VTcBr6 (P31m) was studied in r2SCAN+U+rVV10, where its theoretical density equals 4.65 g/cm³ and its energy above the convex hull of competing phases equals -30 meV per atom.
Within r2SCAN+U, Mn1 Mo2 O7 (P6_3/m, No. 176) is found to have a total magnetic moment per atom of 0.00 Bohr magnetons per atom.
Within r2SCAN+rVV10, rutile HfO2 (P42/mnm) is found to have a theoretical density of 9.33 g/cm³ and a cohesion energy of 7.94 eV atom⁻¹. In experiments on HfO2 (monoclinic, P21/c), the cohesive energy is 7.6959 eV per atom (0 K). In experiments on HfO2 (phase not stated), the density is 10 g/cm³.
B4 Ni1 S1 Ta4 (Pmmn, No. 59) was studied in a learned potential, which relaxed it where DFT didn't, where its average atomic volume at the MLIP-relaxed geometry equals 11.71 A^3/atom, its ML-potential formation energy at its own relaxed geometry equals -0.698 eV atom⁻¹ and its distance to the convex hull for the structure optimised solely with a machine-learnt potential equals 151 meV per atom.